DFT results

Formula & Symmetry & Theory & Spin splitting of the valence band [meV] & Linear-in-k valence-band spin-splitting parameter [eV Å] & Conduction-band spin splitting [meV] & Linear spin-splitting coefficient of the conduction band [eV Å] \\
\hline
(NO2)BiF6 & Cmmm & r²SCAN with spin–orbit coupling & 0.00 & 0.00 & 0.00 & 0.00 \\
triclinic C$_{13}$H$_{22}$B$_2$N$_2$Zn & P$\bar{1}$ & r²SCAN with spin–orbit coupling & 0.00 & 0.00 & 0.00 & 0.00 \\